Simulation summary

Within r2SCAN, TlK3Cs2O4 (P21/m, monoclinic) is found to have a net magnetization of 0.0 μB per atom.
Within HSE06, chalcopyrite BeGeN2 is found to have a net magnetization of 0.0 μB per atom.
alpha-ZrSi (Pnma) was studied in r2SCAN, where its net magnetization equals 0.0 μB per atom.
Within r²SCAN+D4, NbO2Cl (P21/m) is found to have a net magnetization of 0.0 μB per atom.
Nb2Ba4O9 (P-3m1, trigonal) was studied in r2SCAN, where its net magnetization equals 0.0 μB per atom.
Within PBE, AlPtLu (P-62m, hexagonal) is found to have a net magnetization of 0.0 μB per atom.
ThLaSb (P4/nmm, tetragonal) was studied in r²SCAN+rVV10 (remark: the magnetic order is undecided), where its net magnetization equals 0.1 μB per atom.
Within HSEsol, BaTlAsO4 (Pnma, orthorhombic) is found to have a net magnetization of 0.0 μB per atom.
Within r2SCAN, post-aragonite barium carbonate is found to have a net magnetization of 0.0 μB per atom.
Within r2SCAN, Be2MgB2C (I4/mmm, tetragonal) is found to have a net magnetization of 0.0 μB per atom.
Ga2La (P6/mmm, hexagonal) was studied in r²SCAN+rVV10, where its net magnetization equals 0.0 μB per atom.
Al2MgGeAs4 (I-42m, tetragonal) was studied in r²SCAN+rVV10, where its net magnetization equals 0.0 μB per atom.
iron distannide (FeSn2) (I4/mcm, tetragonal) was studied in PBE, where its net magnetization equals 0.0 μB per atom.
Zr3SnO8 (I-42m) was studied in r2SCAN, where its net magnetization equals 0.0 μB per atom.
barium thorium oxide (BaThO3) (Imma, orthorhombic) was studied in r2SCAN, where its net magnetization equals 0.0 μB per atom.
Within r2SCAN, palladium difluoride (PdF2) (Immm, orthorhombic) is found to have a net magnetization of 0.0 μB per atom.